Simulation summary

[r2SCAN+SOC] monoclinic Sr₂CaWO₆, electron carriers: highest power factor over relaxation time (with a coefficient of at least 100 microvolt per K, 300 K) = 14 ×10¹⁰ W/(m K² s)
[r²SCAN] Cs₃RbMo₂O₈ (P3̄m1, trigonal): electrons per atom (filled shells, O 2p) = 4.9, band centre from the valence band top (filled shells, O 2p) = -1.16 eV
[r²SCAN] Y₂CoB₁₀ (Pbam, orthorhombic): plasma frequency = 3.25 eV, rms Fermi velocity = 4.72 ×10⁵ m/s, resistivity times mean free path = 23.2 ×10⁻¹⁶ Ω m², lowest plasma frequency = 2.68 eV, highest plasma frequency = 4.03 eV, resistivity times mean free path along best axis = 16.4 ×10⁻¹⁶ Ω m²
[r2SCAN+SOC] YCuOS (P4/nmm), electrons: highest power factor over relaxation time (300 K) = 2.5 ×10¹⁰ W/(m K² s), highest power factor over relaxation time (600 K) = 7.0 ×10¹⁰ W/(m K² s), highest power factor over relaxation time (900 K) = 17 ×10¹⁰ W/(m K² s)
[r²SCAN] La₃FeGaS₇ (P6₃, hexagonal): magnetic moment = 0.00 μB/atom
[r2SCAN+rVV10] Cs4OF (C2/m): volume = 44.8 Å³/atom
[r²SCAN] BaCu2Al9 (I41/amd): shear modulus = 36.5 GPa, Young's modulus = 94.7 GPa, Poisson ratio = 0.30, density = 4.00 g/cm³, hydrostatic bulk modulus = 76.8 GPa, universal anisotropy index = 0.20
[r²SCAN] Ir₃Co₄Pt (P4mm, tetragonal): density of states within about 0.2 eV of the Fermi level = 1.128 states/eV per atom, spin polarisation near the Fermi level = -19.22 %, largest spin moment on one atom = 2.094 μB